First-principles data

| formula | symmetry | method | result |
|---|---|---|---|
| ScYAlN3 | P3m1 | MACE-MPA-0 (machine-learned potential) | unit cell volume 69.32 Å³; number of formula units Z 1 |
| VPt | Pmma | r²SCAN | unit cell volume 171.8 Å³; number of formula units Z 6 |
| nickelskutterudite (NiAs₃) | - | r²SCAN | volume of the unit cell 579.2 Å³; number of atoms in the cell 32; volume per atom 18.10 Å³ |
| Al₂AsSb | P-4m2, tetragonal | PBE+D3(BJ) | conventional cell volume 103.4 Å³; number of atoms in the cell 4 |
| LuNbO4 | I41/amd | PBEsol | unit-cell volume (Z = 4) 334.1 Å³ |
| LiFeI₄ | I-4, tetragonal | HSE06 | volume of the unit cell 517.6 Å³; number of atoms in the cell 12 |
| BaIrAs₂ | R-3m, rhombohedral | optB88-vdW | cell volume (hexagonal axes, 12 atoms) 277.0 Å³ |
| alpha-cristobalite SiO₂ | - | MACE-MPA-0 (machine-learned potential) | conventional cell volume 186.1 Å³; number of formula units Z 4; volume per atom 15.51 Å³ |